DFT results

DFT-PBE predicts that Ruddlesden–Popper Sr3Ti2O7 (space group I4/mmm) has a volume of the unit cell (24 atoms) of 317.0 Å³.

DFT-PBE predicts that FeLa4MnRu2Si4 (space group No. 121) has a volume of the unit cell (Z = 2) of 505.7 Å³.

DFT-PBEsol predicts that Fe2PtPdNi4 (space group Amm2) has a volume of the unit cell of 190.3 Å³ and a number of atoms in the cell of 16.

DFT-r2SCAN gives Cl3TaTe (space group No. 13) a volume of the unit cell of 573.8 Å³ and a number of atoms in the cell of 20.